{"formula": "HfZrTiAlN", "sg": "Amm2", "case": "1/1 superlattice", "xc": "r²SCAN+SOC", "computed band-gap energy [eV]": 0.00}
{"formula": "RbSrBiBr₆", "sg": "P312", "xc": "r²SCAN+D3(BJ)", "computed band-gap energy [eV]": 4.00}
{"formula": "SrAuAs", "sg": "P6̄m2", "xc": "r²SCAN+rVV10", "computed band-gap energy [eV]": 0.00}
{"formula": "C₁₂H₁₆Cl₂MnN₂O₃", "sg": "P1̄", "xc": "DFT-HSE06", "computed band-gap energy [eV]": 3.82}